Simulation summary

MoCrIr$_{2}$ in No. 25; r2SCAN; mean Bader charge (Mo) 0.90 e; mean Bader charge (Cr) 0.96 e; mean Bader charge (Ir) -0.93 e
Ca2Ag7Al12 in P-6; r2SCAN; mean Bader charge (Ca) 1.40 e; mean Bader charge (Ag) -2.14 e; mean Bader charge (Al) 1.01 e
C$_{13}$H$_{13}$N$_{4}$O$_{7}$P in No. 2; r²SCAN+rVV10; mean Bader charge (P) 3.74 e; mean Bader charge (O) -0.89 e; mean Bader charge (N) -0.23 e
Te$_{3}$Se in No. 59; r²SCAN+rVV10; mean Bader charge (Te) 0.14 e; mean Bader charge (Se) -0.41 e
Ga$_{13}$Al$_{3}$ in No. 1; r2SCAN; mean Bader charge (Ga) -0.19 e; mean Bader charge (Al) 0.80 e
Zr$_{2}$CuZn$_{3}$ in No. 25; r2SCAN; mean Bader charge (Zr) 1.42 e; mean Bader charge (Cu) -0.85 e; mean Bader charge (Zn) -0.66 e
C$_{18}$H$_{8}$Cl$_{2}$CuI$_{2}$N$_{2}$O$_{2}$ in No. 14; r²SCAN+rVV10; mean Bader charge (N) -1.33 e; mean Bader charge (H) 0.09 e; mean Bader charge (Cu) 1.13 e; mean Bader charge (C) 0.19 e; mean Bader charge (O) -1.19 e; mean Bader charge (I) 0.14 e
Ba$_{2}$AgAuSb$_{2}$ in No. 187; r²SCAN+rVV10; mean Bader charge (Ba) 1.34 e; mean Bader charge (Ag) -0.34 e; mean Bader charge (Au) -0.80 e; mean Bader charge (Sb) -0.77 e
ZrCoPt$_{2}$ in No. 123; r2SCAN; mean Bader charge (Zr) 1.83 e; mean Bader charge (Co) 0.12 e; mean Bader charge (Pt) -0.98 e
SrRhZnIn in No. 160; r2SCAN; mean Bader charge (Sr) 1.37 e; mean Bader charge (Rh) -1.17 e; mean Bader charge (Zn) -0.05 e; mean Bader charge (In) -0.15 e
Sr$_{2}$CeNpAs$_{4}$ in No. 10; r²SCAN+rVV10; mean Bader charge (Sr) 1.43 e; mean Bader charge (Ce) 1.67 e; mean Bader charge (Np) 1.70 e; mean Bader charge (As) -1.55 e
LaAuGa3 in I-4m2; r2SCAN; mean Bader charge (La) 1.52 e; mean Bader charge (Au) -1.09 e; mean Bader charge (Ga) -0.14 e